| Crystal | Space group | Method | Result |
|---|---|---|---|
| tetragonal Zr4FeCo | I422, tetragonal | DFT (r2SCAN) | hull distance 81 meV atom⁻¹; E_coh 5.43 eV/atom; density of states at the Fermi level 0.75 per eV per atom; bare Sommerfeld coefficient 10.62 mJ/(mol K²); crystal density 7.08 g/cm^3 |
| monoclinic MnAlO(PO4) | P2_1/c, monoclinic | r2SCAN+U | constant-volume heat capacity at 50 K 19.2 J/(mol K); constant-volume heat capacity at 100 K 52.0 J/(mol K); constant-volume heat capacity at 200 K 100.0 J/(mol K); constant-volume heat capacity at 298 K 130.4 J/(mol K); constant-volume heat capacity at 600 K 172.8 J/(mol K); constant-volume heat capacity at 1000 K 188.8 J/(mol K) |
| monoclinic MoTe2O7 | P2_1/c, monoclinic | DFT (r2SCAN) | vibrational entropy S_vib at T = 50 K 22 J/(mol K); vibrational entropy S_vib at T = 100 K 65 J/(mol K); vibrational entropy S_vib at T = 200 K 148 J/(mol K); vibrational entropy S_vib at T = 298 K 217 J/(mol K); vibrational entropy S_vib at T = 600 K 364 J/(mol K); vibrational entropy S_vib at T = 1000 K 484 J/(mol K) |
| monoclinic BaZn3Ga2 | C2/m, monoclinic | DFT (r2SCAN) | hull distance 109 meV atom⁻¹; E_coh 2.28 eV/atom; density of states at the Fermi level 0.26 per eV per atom; bare Sommerfeld coefficient 3.72 mJ/(mol K²); crystal density 6.42 g/cm^3 |
| LaTi2Si4 | I4/mmm | PBEsol+DMFT | linear specific heat coefficient γ 8.211 mJ/(mol K²) |
| C16 Zr2Fe | - | DFT (r2SCAN) | vibrational entropy S_vib at T = 50 K 12.3 J/(mol K); vibrational entropy S_vib at T = 100 K 40.5 J/(mol K); vibrational entropy S_vib at T = 200 K 83.7 J/(mol K); vibrational entropy S_vib at T = 298 K 111.9 J/(mol K); vibrational entropy S_vib at T = 600 K 163.2 J/(mol K); vibrational entropy S_vib at T = 1000 K 201.0 J/(mol K) |
| triclinic AgMnF5 | P-1, triclinic | r2SCAN+U | hull distance 1 meV atom⁻¹; density of states at the Fermi level 0.21 per eV per atom; bare Sommerfeld coefficient 3.57 mJ/(mol K²); crystal density 4.43 g/cm^3 |
| hexagonal ScZr5Ga3 | P6_3/mcm, hexagonal | DFT (r2SCAN) | hull distance 43 meV atom⁻¹; E_coh 5.04 eV/atom; density of states at the Fermi level 0.77 per eV per atom; bare Sommerfeld coefficient 16.38 mJ/(mol K²); crystal density 6.55 g/cm^3 |
| AgIn6Sn2 | C2/m | DFT (r2SCAN) | hull distance 94 meV atom⁻¹; E_coh 2.57 eV/atom; density of states at the Fermi level 0.43 per eV per atom; bare Sommerfeld coefficient 9.00 mJ/(mol K²); crystal density 7.15 g/cm^3; E_form (SOC) 0.073 eV/atom |
| orthorhombic HfRuSi | Pnma, orthorhombic | DFT-PBEsol | minimum optical phonon frequency ω_min at the Γ point (imaginary modes negative) 89.60 cm^-1; isotropically averaged linear thermal expansion coefficient (TEC) at 300 K 6.132 ppm/K; Grüneisen coefficient at a temperature of 300 K 1.562; heat capacity at 300 K under constant pressure 68.82 J/(mol K); 298.15 K entropy 89.16 J/(mol K) |
| Hf3VSe7Te | P3m1 | PBEsol+DMFT | linear specific heat coefficient γ 33.89 mJ/(mol K²) |
| orthorhombic LaIrGeSi | Cmcm, orthorhombic | DFT (r2SCAN) | hull distance 0.0 meV atom⁻¹; E_coh 5.91 eV/atom; density of states at the Fermi level 0.45 per eV per atom; bare Sommerfeld coefficient 4.28 mJ/(mol K²); crystal density 8.93 g/cm^3; E_form (SOC) -1.007 eV/atom |
| Pd2AuAl | P4/mmm | DFT (r2SCAN) | minimum optical phonon frequency ω_min at the Γ point (imaginary modes negative) 85.08 cm^-1; isotropically averaged linear thermal expansion coefficient (TEC) at 300 K 12.41 ppm/K; Grüneisen coefficient at a temperature of 300 K 2.390; heat capacity at 300 K under constant pressure 97.36 J/(mol K); 298.15 K entropy 144.84 J/(mol K) |
| orthorhombic TiNb14Pt | Cmmm, orthorhombic | DFT (r2SCAN) | hull distance 39 meV atom⁻¹; E_coh 6.38 eV/atom; density of states at the Fermi level 1.11 per eV per atom; bare Sommerfeld coefficient 41.9 mJ/(mol K²); crystal density 9.06 g/cm^3; E_form (SOC) -0.107 eV/atom |
| rhombohedral Th2AsI2 | R-3m, rhombohedral | r2SCAN+rVV10, harmonic, at constant volume | harmonic phonon specific heat Cph at 298 K using the r2SCAN functional 121.0 J/(mol K) |
| orthorhombic AgGaSn | Imm2, orthorhombic | DFT (r2SCAN) | hull distance 98 meV atom⁻¹; E_coh 2.90 eV/atom; density of states at the Fermi level 0.27 per eV per atom; bare Sommerfeld coefficient 1.92 mJ/(mol K²); crystal density 7.54 g/cm^3; E_form (SOC) 0.093 eV/atom |
| Sc4GaAsTe2 | P2/m | DFT (r2SCAN) | hull distance 60 meV atom⁻¹; E_coh 4.52 eV/atom; density of states at the Fermi level 0.27 per eV per atom; bare Sommerfeld coefficient 5.04 mJ/(mol K²); crystal density 5.17 g/cm^3; E_form (SOC) -1.223 eV/atom |
| orthorhombic ZrAgAu2 | Pmmn, orthorhombic | DFT (r2SCAN) | hull distance 37 meV atom⁻¹; E_coh 4.29 eV/atom; density of states at the Fermi level 0.51 per eV per atom; bare Sommerfeld coefficient 4.80 mJ/(mol K²); crystal density 13.46 g/cm^3; E_form (SOC) -0.464 eV/atom |
| trigonal Zr10Ge7 | P-31m, trigonal | DFT (r2SCAN) | hull distance 19 meV atom⁻¹; E_coh 5.83 eV/atom; density of states at the Fermi level 0.46 per eV per atom; bare Sommerfeld coefficient 18.4 mJ/(mol K²); crystal density 7.09 g/cm^3 |
| hexagonal V2Au3Sb4 | P6_3/mmc, hexagonal | DFT (r2SCAN) | hull distance 62 meV atom⁻¹; E_coh 3.39 eV/atom; density of states at the Fermi level 0.38 per eV per atom; bare Sommerfeld coefficient 8.01 mJ/(mol K²); crystal density 10.27 g/cm^3; E_form (SOC) -0.084 eV/atom |
| monoclinic Ba2AgAuZn | P2_1/m, monoclinic | DFT (r2SCAN) | hull distance 42 meV atom⁻¹; E_coh 2.80 eV/atom; density of states at the Fermi level 0.56 per eV per atom; bare Sommerfeld coefficient 6.55 mJ/(mol K²); crystal density 6.73 g/cm^3; E_form (SOC) -0.436 eV/atom |
| hexagonal YZrB4 | P6/mmm, hexagonal | DFT (r2SCAN) | hull distance 0.0 meV atom⁻¹; E_coh 6.61 eV/atom; density of states at the Fermi level 0.23 per eV per atom; bare Sommerfeld coefficient 3.18 mJ/(mol K²); crystal density 5.55 g/cm^3 |
| orthorhombic CaY2Ge4O12 | Cmme, orthorhombic | DFT (r2SCAN) | constant-volume heat capacity at 50 K 51 J/(mol K); constant-volume heat capacity at 100 K 148 J/(mol K); constant-volume heat capacity at 200 K 279 J/(mol K); constant-volume heat capacity at 298 K 350 J/(mol K); constant-volume heat capacity at 600 K 433 J/(mol K); constant-volume heat capacity at 1000 K 458 J/(mol K) |
| BaSnSb2S6 | C2/c | PET-MAD, harmonic, at constant volume, on a structure that the potential relaxed and DFT didn't | harmonic heat capacity at 298 K by a learned potential 231 J/(mol K) |